Mg0.125Cd0.1875Zn0.6875O/zinc oxide heterojunction, coherently strained to (0001)-oriented ZnO | HSE06 + spin-orbit coupling (remark: this method failed a lab check: barrier for holes) | hole barrier from the first layer into the second -0.066 eV
Al0.9375In0.0625As/Al0.5In0.5P heterojunction, coherently strained to (110)-oriented GaAs | HSE06 + spin-orbit coupling | hole barrier from the first layer into the second 0.279 eV | calculated first layer's gap 1.90 eV | calculated second layer's gap 2.17 eV
yttrium indium oxide/Pb0.5Ba0.5SnO3 heterojunction, coherently strained to (001)-oriented Pb0.5Ba0.5SnO3 | a dielectric-dependent hybrid + spin-orbit coupling | hole barrier from the first layer into the second 0.067 eV | calculated first layer's gap 4.641 eV | calculated second layer's gap 3.025 eV
AlN/Al0.3125Ga0.6875N on Al0.25Ga0.75N(0001) | HSE06 + spin-orbit coupling (remark: this method failed a lab check: barrier for holes) | hole barrier from the first layer into the second -0.327 eV
Mg0.3125Zn0.6875O/Cd0.125Zn0.875O on In0.3125Al0.6875N(0001) | HSE06 + spin-orbit coupling (remark: this method failed a lab check: barrier for holes) | hole barrier from the first layer into the second -0.316 eV
β-Al0.75Ga1.25O3/β-Ga2O3 on β-Al0.75Ga1.25O3(−201) | a dielectric-dependent hybrid + spin-orbit coupling (remark: this method failed a lab check: barrier for holes) | hole barrier from the first layer into the second -0.139 eV
Al0.25Ga0.75N/Al0.875Ga0.125N on AlN(0001) | HSE06 + spin-orbit coupling (remark: this method failed a lab check: barrier for holes) | hole barrier from the first layer into the second 0.594 eV
LaGaO3/KTaO3 on KTaO3(001) | a dielectric-dependent hybrid + spin-orbit coupling | hole barrier from the first layer into the second 0.059 eV | calculated first layer's gap 5.462 eV | calculated second layer's gap 3.775 eV